{"formula": "Mg2LaTaO6", "sg": "R-3", "xc": "CAM-B3LYP", "cell volume per atom [Å³/atom]": 12.8}
{"formula": "MgV2Co3Sb3", "sg": "Cc", "xc": "r2SCAN meta-GGA", "ratio of bulk to shear moduli (K/G)": 1.84, "longitudinal sound velocity vL [km/s]": 5.74, "shear wave velocity [km/s]": 3.22, "mean sound speed [km/s]": 3.59, "θD [K]": 420, "κL,min [W/m·K]": 1.1}
{"formula": "Ti3Ni20P6", "sg": "Fm-3m", "xc": "r²SCAN, harmonic", "minimum optical phonon frequency at q = 0 (r2SCAN, imaginary given as negative) [1/cm]": 19, "max. phonon frequency at q = 0 (r2SCAN, without NAC) [1/cm]": 467, "DFT (r2SCAN) frequency of the lowest-lying period-doubling lattice mode (imaginary taken as negative) [1/cm]": 25, "largest imaginary phonon frequency (r2SCAN, given as negative, 0 if none) [1/cm]": 0, "r²SCAN maximum phonon frequency ω_max [1/cm]": 469, "r2SCAN phonon frequency averaged over all modes [1/cm]": 224}
{"formula": "Ni2PtAl3", "sg": "P4/mmm", "xc": "r2SCAN meta-GGA", "theoretical density [g cm⁻³]": 8.62, "formation energy with respect to competing phases [meV atom⁻¹]": 48, "cohesive energy of the solid [eV/atom]": 5.07, "D(EF) [per eV per atom]": 0.36}
{"formula": "CrB-type YSi", "case": "uniaxial strain ∥ [100]: -0.8%", "xc": "GGA-PBEsol", "lowest zone-center optical phonon frequency (negative if imaginary) [1/cm]": 152.9}
{"formula": "Ba3Ho2Cu2PtO10", "sg": "C2/m", "xc": "r2SCAN meta-GGA", "ΔEf [eV/atom]": -2.43}
{"formula": "Cu6Au2Zn", "sg": "C2/m", "xc": "r2SCAN meta-GGA", "cell volume per atom [Å³/atom]": 13.5}
{"formula": "CaMnCoC2", "sg": "I-4m2", "xc": "r2SCAN meta-GGA", "compression modulus [GPa]": 119}
{"formula": "C9H24Al2N2", "sg": "P2/c", "xc": "r²SCAN+rVV10", "hull distance [meV atom⁻¹]": 227, "cohesive energy of the solid [eV/atom]": 4.02, "theoretical density [g cm⁻³]": 1.14}
{"formula": "Ca3Zn2Ge3", "sg": "Cmcm", "xc": "r2SCAN meta-GGA", "cell volume per atom [Å³/atom]": 21.5}
{"formula": "SrLa2PtO5", "sg": "P4/mbm", "xc": "r2SCAN meta-GGA", "5d orbital population per La atom (occupied states)": 1.2, "DOS-weighted average of E − E_VBM over occupied La 5d states [eV]": -3.45, "4f orbital population per La atom (occupied states)": 0.3, "DOS-weighted average of E − E_VBM over occupied La 4f states [eV]": -2.39, "5d orbital population per Pt atom (occupied states)": 8.2, "DOS-weighted average of E − E_VBM over occupied Pt 5d states [eV]": -2.62}
{"formula": "La2YSi2", "sg": "P4/mbm", "xc": "r2SCAN meta-GGA", "cell volume per atom [Å³/atom]": 27.6}
{"formula": "P63/mmc TaS2(0001) on Fm-3m Cu(111)", "xc": "r²SCAN+rVV10", "work of separation W_sep [J m-2]": 1.65, "minimum distance across the interface d_min [Å]": 2.21, "work function of TaS2 minus that of Cu [eV]": 1.20}
{"formula": "MgCdSe2", "sg": "P-4m2", "case": "arsenic on the selenium site (As_{Se}), substitution level 1/16", "xc": "HSE06 hybrid DFT", "theoretical maximum gap around the Fermi energy [eV]": 1.016, "theoretical E_LUMO − E_HOMO [eV]": 0.944, "total spin moment per cell [μ_B]": 1, "largest on-site spin moment [μ_B]": 0.385}
{"formula": "RbZnAs", "sg": "P4/nmm", "xc": "DFT-LDA", "ΔEf [eV/atom]": -0.43}
{"formula": "Zr3Ti6CN2", "sg": "C2/m", "xc": "DFT-LDA", "cell volume per atom [Å³/atom]": 14.6}
{"formula": "Sr2ZnInN", "sg": "P21/m", "xc": "r²SCAN+rVV10", "compression modulus [GPa]": 41}
{"formula": "Sr9CaSi6", "sg": "I4/m", "xc": "r2SCAN meta-GGA", "elastic stiffness constant C11 [GPa]": 67.5, "elastic stiffness constant C12 [GPa]": 18.6, "elastic stiffness constant C13 [GPa]": 22.4, "elastic stiffness constant C33 [GPa]": 53.1, "elastic stiffness constant C44 [GPa]": 25.2, "elastic stiffness constant C66 [GPa]": 34.6}
{"formula": "Y3ScSi2C", "sg": "Immm", "xc": "r2SCAN meta-GGA", "elastic stiffness constant C11 [GPa]": 198, "elastic stiffness constant C12 [GPa]": 27.0, "elastic stiffness constant C13 [GPa]": 43.0, "elastic stiffness constant C22 [GPa]": 205, "elastic stiffness constant C23 [GPa]": 30.5, "elastic stiffness constant C33 [GPa]": 181}
{"formula": "Eu4Ir", "sg": "I41/amd", "xc": "r2SCAN meta-GGA", "reflectance at 450 nm [%]": 45, "reflectance at 550 nm [%]": 44, "reflectance at 633 nm [%]": 48, "reflectance at 650 nm [%]": 50}
{"formula": "RbI(110)/Cu2SnS3(010) heterojunction", "xc": "r²SCAN+rVV10 with HSE06 band edges", "valence band offset Ev(RbI) − Ev(Cu2SnS3) [eV]": -1.80, "conduction band offset Ec(RbI) − Ec(Cu2SnS3) [eV]": 2.20}
{"formula": "Sr2Zn3As2O2", "sg": "I4/mmm", "case": "(100) surface, 8.1 Å film", "xc": "r2SCAN meta-GGA", "surface ionization potential (IP) [eV]": 3.90}
{"formula": "AgIO4", "sg": "I41/a", "xc": "r²SCAN + spin-orbit coupling", "remark": "The undoped crystal's own electrons and holes change the coefficient by 10 μV/K or more up to 10¹⁸ per cm³ at 300 K, up to 10²⁰ at 600 K and up to 10²¹ at 900 K, and the second set's often at heavier doping and lower temperature too. Those values, of which some even have their sign reversed, hang on the gap, and on giving electrons and holes the same relaxation time. r2SCAN usually makes a gap too narrow. HSE06 gives these bands a gap of 1.62 eV; The holes are so heavy that they may hop rather than move in bands, which the calculation assumes", "undoped a-axis Seebeck coefficient at 300 K [μV K⁻¹]": -521, "undoped a-axis Seebeck coefficient at 600 K [μV K⁻¹]": -283, "undoped a-axis Seebeck coefficient at 900 K [μV K⁻¹]": -208, "Sc (undoped, 300 K) [μV K⁻¹]": -624, "Sc (undoped, 600 K) [μV K⁻¹]": -322, "Sc (undoped, 900 K) [μV K⁻¹]": -230}
{"formula": "TaV2Ir", "sg": "P42/mmc", "xc": "r2SCAN meta-GGA", "volume-normalised absorption cross-section of a small spherical particle in water over 400–700 nm [μm²/μm³]": 10, "volume-normalised absorption cross-section of a small spherical particle in water over 700–1350 nm [μm²/μm³]": 2.9}
{"formula": "SrLa2PbO6", "sg": "R-3", "xc": "HSE06 hybrid DFT", "E_onset (α = 10 μm⁻¹) [eV]": 4.727, "optical reflectivity at a wavelength of 589 nm [%]": 10.80, "n(589 nm)": 1.979, "imaginary part of the refractive index at 589 nm": 0.000, "n(193 nm)": 2.373, "imaginary part of the refractive index at 193 nm": 0.178}
{"formula": "CeHf7O16", "sg": "P1", "case": "hole carriers", "xc": "HSE06 + spin-orbit coupling", "Seebeck coefficient (1e+18 cm⁻³ doping, 900 K) [μV K⁻¹]": 790, "Seebeck coefficient (1e+19 cm⁻³ doping, 900 K) [μV K⁻¹]": 591, "Seebeck coefficient (1e+20 cm⁻³ doping, 900 K) [μV K⁻¹]": 394, "Seebeck coefficient (1e+21 cm⁻³ doping, 900 K) [μV K⁻¹]": 201}
{"formula": "In2Ti2O7", "sg": "C2/m", "case": "electron carriers", "xc": "HSE06 + spin-orbit coupling", "Seebeck coefficient (1e+18 cm⁻³ doping, 900 K) [μV K⁻¹]": -740, "Seebeck coefficient (1e+19 cm⁻³ doping, 900 K) [μV K⁻¹]": -542, "Seebeck coefficient (1e+20 cm⁻³ doping, 900 K) [μV K⁻¹]": -348, "Seebeck coefficient (1e+21 cm⁻³ doping, 900 K) [μV K⁻¹]": -173}
{"formula": "Ti4VN", "sg": "Cmc21", "xc": "r2SCAN meta-GGA", "magnetic Curie temperature [K]": 548, "magnetic ordering temperature in the mean-field approximation [K]": 792, "paramagnetic Curie–Weiss temperature [K]": 792, "magnon bandwidth [meV]": 616}
{"formula": "Sr3Fe2PdO9", "sg": "P-3m1", "xc": "r2SCAN meta-GGA", "magnon bandwidth [meV]": 243}
{"formula": "Ba2(O2)F6", "sg": "P-1", "xc": "r2SCAN meta-GGA", "compression modulus [GPa]": 39}
{"formula": "Mn2Co3Ga", "sg": "P-3m1", "xc": "r2SCAN meta-GGA", "remark": "metallic, and in good metals electrons carry most of the heat", "ratio of bulk to shear moduli (K/G)": 1.65, "longitudinal sound velocity vL [km/s]": 6.13, "shear wave velocity [km/s]": 3.55, "mean sound speed [km/s]": 3.94, "θD [K]": 518, "κL,min [W/m·K]": 1.4}
{"formula": "NiPt12Ga3", "sg": "P4/mmm", "xc": "r2SCAN meta-GGA", "magnetization M [μB/atom]": 0.00}